First-principles data

r2SCAN run on WMnPt14 in P4/mmm finished: states at the Fermi level per eV per atom of its element (W 5d) = 0.85, states at the Fermi level per eV per atom of its element (Mn 3d) = 0.28, states at the Fermi level per eV per atom of its element (Pt 5d) = 0.96
r2SCAN run on tetragonal W2Rh9Ga in P4/mmm finished: states at the Fermi level per eV per atom of its element (W 5d) = 0.34, states at the Fermi level per eV per atom of its element (Rh 4d) = 0.55, states at the Fermi level per eV per atom of its element (Ga 4s) = 0.064, states at the Fermi level per eV per atom of its element (Ga 4p) = 0.13
r2SCAN+rVV10 run on tetragonal La2RuSe in P4mm finished: states at the Fermi level per eV per atom of its element (La 5d) = 0.19, states at the Fermi level per eV per atom of its element (La 4f) = 0.028, states at the Fermi level per eV per atom of its element (Ru 4d) = 0.15, states at the Fermi level per eV per atom of its element (Se 4p) = 0.009
r2SCAN+rVV10 run on monoclinic NiTeSe4 in C2/m finished: states at the Fermi level per eV per atom of its element (Ni 3d) = 0.54, states at the Fermi level per eV per atom of its element (Te 5s) = 0.10, states at the Fermi level per eV per atom of its element (Te 5p) = 0.11, states at the Fermi level per eV per atom of its element (Se 4p) = 0.46
r2SCAN run on hexagonal Zr3IrPtAuZn3 in P-6 finished: states at the Fermi level per eV per atom of its element (Zr 4d) = 0.74, states at the Fermi level per eV per atom of its element (Ir 5d) = 0.21, states at the Fermi level per eV per atom of its element (Pt 5d) = 0.16, states at the Fermi level per eV per atom of its element (Au 5d) = 0.059, states at the Fermi level per eV per atom of its element (Zn 3d) = 0.007
r2SCAN run on orthorhombic Y3In2Al in Cmmm finished: states at the Fermi level per eV per atom of its element (Y 4d) = 0.55, states at the Fermi level per eV per atom of its element (In 5s) = 0.056, states at the Fermi level per eV per atom of its element (In 5p) = 0.16, states at the Fermi level per eV per atom of its element (Al 3p) = 0.19
r2SCAN+U run on triclinic Na5U2Cl12 in P-1 finished: states at the Fermi level per eV per atom of its element (U 6d) = 0.046, states at the Fermi level per eV per atom of its element (U 5f) = 4.88, states at the Fermi level per eV per atom of its element (Cl 3p) = 0.072
r2SCAN run on rhombohedral BaMg4Ag2Au in R-3m finished: states at the Fermi level per eV per atom of its element (Ba 5d) = 1.26, states at the Fermi level per eV per atom of its element (Ag 4d) = 0.027, states at the Fermi level per eV per atom of its element (Au 5d) = 0.043